crystal	space group	method	remark	result
Pd7RhSb16Sm8	I-4m2, No. 119	r²SCAN	-	cell volume V (Z = 2) 1548 Å³; volume per atom 24.19 Å³
Ge2NiPtTi2	P-4m2, No. 115	HISS	-	volume of the unit cell (Z = 1) 95.17 Å³
PdGa8	I4/mmm	r²SCAN	-	unit cell volume 318.6 Å³; number of formula units Z 2
CdLaOSb	P4/nmm, No. 129	r²SCAN+rVV10	-	unit cell volume (8 atoms) 181.8 Å³
BaCrP2O7	P-1	r²SCAN+U	-	unit cell volume (22 atoms) 290.6 Å³
B2Sb3N4P	I-4m2	PET-OMAD-S (machine-learned potential)	-	unit cell volume 268.2 Å³; number of formula units Z 2
IrCo2RuSi4	Pmmm	PET-OMat-S (machine-learned potential)	-	cell volume V (Z = 1) 96.59 Å³
magnesium nickel hydride	Fddd, No. 70	r²SCAN	-	cell volume V (56 atoms) 512.4 Å³; volume per atom 9.150 Å³
FeKO6Zr2	Amm2, No. 38	PET-OMat-S (machine-learned potential)	not the ground state	volume of the unit cell 289.8 Å³; number of atoms in the cell 20
Ca3Sb2P	P-62m	MACE-MPA-0 (machine-learned potential)	-	volume of the unit cell 357.1 Å³; number of formula units Z 2; volume per atom 29.76 Å³
C5HfTi3W	R3m, No. 160	GGA-PBEsol	-	conventional cell volume (hexagonal axes, Z = 3) 312.4 Å³
Sc2SeSn	R-3m, No. 166	AM05	-	conventional cell volume (hexagonal axes, Z = 3) 259.8 Å³
Pb4Se2SnTe3	R-3m, No. 166	GFN1-xTB (tight binding)	-	cell volume V (hexagonal axes, Z = 3) 825.6 Å³
BeTe2Zn	Pmn21, No. 31	r²SCAN+rVV10	-	cell volume (8 atoms) 201.0 Å³
Mg(OH)2·H2O	P21, No. 4	r²SCAN+rVV10	-	cell volume V (16 atoms) 113.6 Å³; volume per atom 7.100 Å³
lithium tellurate	Cmcm, No. 63	MACE-MPA-0 (machine-learned potential)	-	cell volume 343.8 Å³; number of atoms in the cell 28
GaInN2	P-4m2, No. 115	GFN1-xTB (tight binding)	-	unit cell volume 59.32 Å³; number of formula units Z 1; volume per atom 14.83 Å³
F6KSe	R-3m, No. 166	r²SCAN	-	unit cell volume (hexagonal axes, 24 atoms) 354.0 Å³
Al3CuFe2	P4/mmm, No. 123	MACE-MPA-0 (machine-learned potential)	-	volume of the conventional unit cell 72.36 Å³; number of atoms in the cell 6; volume per atom 12.06 Å³
diamond cubic Si	Fd-3m	SCAN	-	unit cell volume 159.7 Å³; number of atoms in the cell 8
LiScSiAs	P4/nmm	GGA-PBEsol	-	conventional cell volume (8 atoms) 131.8 Å³; volume per atom 16.47 Å³
fluorite-type Ga2Pt	-	GGA-PBE	-	cell volume (12 atoms) 217.1 Å³; volume per atom 18.09 Å³
Mo5N8W3	P-6m2, No. 187	MACE-MPA-0 (machine-learned potential)	-	unit cell volume 158.8 Å³; number of atoms in the cell 16
Be3Cd5S7Te	Cm, No. 8	MACE-MPA-0 (machine-learned potential)	-	conventional cell volume (Z = 2) 708.4 Å³; volume per atom 22.14 Å³
MgIrZn	Amm2	r²SCAN	-	cell volume 175.3 Å³; number of atoms in the cell 12
FeNb6W	I4/mmm, No. 139	r²SCAN	-	conventional cell volume 271.4 Å³; number of formula units Z 2
GeS2Se4Sn2	P3m1, No. 156	optB88-vdW	-	conventional cell volume (9 atoms) 224.2 Å³; volume per atom 24.92 Å³
CaCl6KSb	P312, No. 149	GGA-PBEsol	-	unit cell volume (9 atoms) 279.8 Å³
CrHfN3Nb	C2/m, No. 12	HSE	not the ground state; doubtful	volume of the conventional unit cell 254.3 Å³; number of atoms in the cell 24; volume per atom 10.60 Å³
Au2F8Zn	C2/m, No. 12	r²SCAN+rVV10	-	unit cell volume 295.5 Å³; number of atoms in the cell 22
Cu7Na14O28Sn2Ti5	P-1, No. 2	r²SCAN+U	-	volume of the unit cell 606.5 Å³; number of formula units Z 1
PdSe6Ta2	C2/m, No. 12	r²SCAN+D3(BJ)	-	conventional cell volume (Z = 2) 397.4 Å³